formula; symmetry; functional; result
monoclinic Sn7S2Se2Te3; C2/m, No. 12; optPBE-vdW; "volume of the conventional unit cell (Z = 2) 835.0 Å³; volume per atom 29.82 Å³"
CaHfO; P4/nmm; r2SCAN; unit cell volume (6 atoms) 102.5 Å³